Simulation summary

Q: What does r2SCAN+D4 give for FSSc in Pmmn?
A: The density is 2.85 g/cm^3 and the energy relative to competing phases is 102 meV per atom.

Task: estimate the DFT (PBEsol) result for zinc-blende GaP in F-43m.
Answer: average κ$_L$ at 300 K 105.3 W m⁻¹ K⁻¹ and lattice thermal conductivity (κ$_{xx}$ + κ$_{yy}$ + κ$_{zz}$)/3 at 300 K with one isotope per element 117.5 W m⁻¹ K⁻¹
When it is measured, the thermal conductivity is 75.2 W/(m K) (300 K).